Calculated properties

At the DFT (r2SCAN) level, W2ReBC (Cmcm) shows a total spin moment per formula unit of 0.00 μB. According to r2SCAN+rVV10, Ba2 Na2 Te3 (I213, cubic) has a total spin moment per formula unit of 0.00 μB. At the DFT-PBEsol level, DyMg2Ir3 (P-3m1) (remark: 4f moments left out) shows a total spin moment per formula unit of 0.00 μB. According to mBEEF, O6 Os1 Rh1 Sr2 (R-3, rhombohedral) (remark: another spin order may be lower) has a total spin moment per formula unit of 3.00 μB.